First-principles data

r²SCAN+rVV10 run on CsRb2Br2Cl [No. 139] finished: cell volume = 487.2 Å³, number of atoms in the cell = 12
r²SCAN+rVV10 run on CsScTe2 [No. 164] finished: unit cell volume = 142.7 Å³, number of formula units Z = 1, volume per atom = 35.68 Å³
PBEsol run on AlB2-type niobium diboride finished: unit cell volume (3 atoms) = 27.28 Å³, volume per atom = 9.093 Å³
r²SCAN+rVV10 run on Sr2Pd6Sn [C2/m] finished: conventional cell volume (Z = 2) = 356.9 Å³
PBEsol run on ruthenium diselenide [No. 136] finished: volume of the conventional unit cell (6 atoms) = 118.9 Å³
r²SCAN+rVV10 run on CaAs [No. 189] finished: volume of the unit cell = 312.5 Å³, number of formula units Z = 6
PBE+D3 run on Al2NP [No. 160] finished: conventional cell volume (hexagonal axes, 12 atoms) = 180.6 Å³
PBE run on NaGd3N2F4 [No. 164] finished: cell volume (20 atoms) = 292.8 Å³, volume per atom = 14.64 Å³